Calculations on ordered HfAs₀.₅P₀.₅ in P6₃/mmc, no. 194 with r2SCAN yield a free-carrier plasma frequency of 3.1 eV, a root mean square electron velocity on the Fermi surface of 0.57 ×10⁶ m/s, a density of states at the Fermi level for both spins of 0.22 per eV per atom, an electron-phonon coupling strength of 0.18, a λ_tr of 0.21 and a phonon energy at which the cumulative transport electron-phonon coupling reaches half its total of 14 meV.
With HISS, we obtain for BaPdGa in P2₁/c, no. 14 a computed energy gap of 0.00 eV.